First-principles data

1. Mg15ZrSi16O48 [Cmm2, #35]: r2SCAN total magnetic moment 0.00 μB/formula unit